First-principles data

| Crystal | Space group | Functional | Result |
|---|---|---|---|
| La2OS2 | Cmc21 | DFT-r2SCAN | Bader volume averaged over La sites 20.4 Å^3; Bader volume averaged over O sites 14.1 Å^3; Bader volume averaged over S sites 30.4 Å^3 |
| strontium aluminum nitride (Sr7Al3N2) | Cmmm | DFT-r2SCAN | Bader volume averaged over Sr sites 22.0 Å^3; Bader volume averaged over Al sites 51.2 Å^3; Bader volume averaged over N sites 21.5 Å^3 |
| La3SbN | P63/mmc | r2SCAN+rVV10 | Bader volume averaged over La sites 24.2 Å^3; Bader volume averaged over Sb sites 42.6 Å^3; Bader volume averaged over N sites 13.4 Å^3 |
| cobalt tin sulfide (Co2Sn3S3) | R-3 | DFT-r2SCAN | Bader volume averaged over Co sites 12.1 Å^3; Bader volume averaged over Sn sites 20.6 Å^3; Bader volume averaged over S sites 21.3 Å^3 |
| K2Cr2NpS6 | C2/m | DFT-r2SCAN | Bader volume averaged over K sites 21.7 Å^3; Bader volume averaged over Cr sites 10.0 Å^3; Bader volume averaged over Np sites 18.8 Å^3; Bader volume averaged over S sites 28.8 Å^3 |
| Ca2Pd2Zn intermetallic | C2/c | DFT-r2SCAN | Bader volume averaged over Ca sites 14.7 Å^3; Bader volume averaged over Pd sites 27.9 Å^3; Bader volume averaged over Zn sites 21.4 Å^3 |
| yttrium telluride (YTe2) | P4/nmm | r2SCAN+rVV10 | Bader volume averaged over Y sites 16.4 Å^3; Bader volume averaged over Te sites 35.2 Å^3 |
| SrLaPt8B2 | P6/mmm | DFT-r2SCAN | Bader volume averaged over Sr sites 17.5 Å^3; Bader volume averaged over La sites 18.8 Å^3; Bader volume averaged over Pt sites 19.1 Å^3; Bader volume averaged over B sites 6.3 Å^3 |
| terbium copper aluminum germanide (Tb3CuAl3Ge2) | P-62m | DFT-r2SCAN | Bader volume averaged over Tb sites 17.6 Å^3; Bader volume averaged over Cu sites 21.3 Å^3; Bader volume averaged over Al sites 15.4 Å^3; Bader volume averaged over Ge sites 28.3 Å^3 |
| KSrIrH6 | F-43m | DFT-r2SCAN | Bader volume averaged over K sites 18.5 Å^3; Bader volume averaged over Sr sites 19.7 Å^3; Bader volume averaged over Ir sites 19.5 Å^3; Bader volume averaged over H sites 9.7 Å^3 |
| spinel cadmium dichromium tetraoxide | Fd-3m | r2SCAN+U | Bader volume averaged over Cd sites 16.2 Å^3; Bader volume averaged over Cr sites 8.0 Å^3; Bader volume averaged over O sites 12.0 Å^3 |
| lanthanum zinc phosphide (La2ZnP) | Cmcm | r2SCAN+rVV10 | Bader volume averaged over La sites 25.4 Å^3; Bader volume averaged over Zn sites 28.5 Å^3; Bader volume averaged over P sites 32.8 Å^3 |
| Sr2Au3In6 intermetallic | P-62m | DFT-r2SCAN | Bader volume averaged over Sr sites 20.6 Å^3; Bader volume averaged over Au sites 31.2 Å^3; Bader volume averaged over In sites 25.2 Å^3 |
| Dy3NS3 | Pnma | DFT-r2SCAN | Bader volume averaged over Dy sites 15.6 Å^3; Bader volume averaged over N sites 15.5 Å^3; Bader volume averaged over S sites 28.0 Å^3 |
| Rh4Zn3Sn | P4/mmm | DFT-r2SCAN | Bader volume averaged over Rh sites 16.6 Å^3; Bader volume averaged over Zn sites 10.7 Å^3; Bader volume averaged over Sn sites 14.1 Å^3 |
| Ca3Pt7Zn2 intermetallic | R-3m | DFT-r2SCAN | Bader volume averaged over Ca sites 13.2 Å^3; Bader volume averaged over Pt sites 21.9 Å^3; Bader volume averaged over Zn sites 12.2 Å^3 |